Task: estimate the hybrid DFT (HSE06) result for Mg3Zn5S6Te2 [P3m1].
Answer: cell volume 371.2 Å³, number of formula units Z 1 and volume per atom 23.20 Å³

Task: estimate the DFT (r2SCAN) result for NaHf2N3 [P-3m1].
Answer: cell volume (6 atoms) 74.89 Å³ and volume per atom 12.48 Å³

Q: What does MACE-MPA-0 (machine-learned potential) give for pyrochlore La2Ti2O7 [Fd-3m]?
A: The cell volume (Z = 8) is 1152 Å³.

Q: What does DFT (r2SCAN) give for ordered SnS0.5Se0.5 [R-3m, #166]?
A: The cell volume (hexagonal axes, 12 atoms) is 310.4 Å³.

Q: What does DFT (r2SCAN) give for RbTaSe2 [P-6m2, #187]?
A: The cell volume is 95.09 Å³ and the number of formula units Z is 1.

Q: What does DFT (r2SCAN) give for La4FeSb2Se10 [Pbcm, #57]?
A: The cell volume is 1750 Å³ and the number of formula units Z is 4.

Task: estimate the DFT-PBE result for ScAlCl6 [R-3, #148].
Answer: cell volume (hexagonal axes) 557.9 Å³ and number of atoms in the cell 24

Task: estimate the MACE-MPA-0 (machine-learned potential) result for IrRh2Co2Cu3 [Fmmm, #69].
Answer: cell volume 409.7 Å³ and number of atoms in the cell 32

Task: estimate the DFT (r2SCAN) result for TiTa3CN3 [P3m1, #156].
Answer: cell volume 85.69 Å³, number of formula units Z 1 and volume per atom 10.71 Å³

Q: What does DFT-PBEsol give for rock-salt yttrium monoantimonide?
A: The cell volume is 229.0 Å³ and the number of formula units Z is 4.

Task: estimate the rev-vdW-DF2 result for BaCuInSn [R3m, #160].
Answer: cell volume (hexagonal axes, Z = 3) 354.3 Å³ and volume per atom 29.53 Å³

Q: What does r2SCAN+D3(BJ) give for MgTaVO2F8 [Cm]?
A: The cell volume (26 atoms) is 381.4 Å³.

Task: estimate the DFT-PBEsol result for cubic Laves phase yttrium dialuminide.
Answer: cell volume 475.9 Å³, number of formula units Z 8 and volume per atom 19.83 Å³

Task: estimate the r2SCAN+D4 result for CsH2I [Pmmn, #59].
Answer: cell volume 248.1 Å³ and number of formula units Z 2

Q: What does LDA+SOC give for dhcp palladium [P63/mmc, #194]?
A: The cell volume is 56.75 Å³ and the number of atoms in the cell is 4.

Task: estimate the r2SCAN+rVV10 result for Cd4Se3S [Pmm2].
Answer: cell volume 220.1 Å³ and number of formula units Z 1